With DFT-PBEsol, we obtain for BaSrTi₂O₆ [P4mm] a volume of the conventional unit cell of 122.3 Å³, a number of atoms in the cell of 10 and a volume per atom of 12.23 Å³.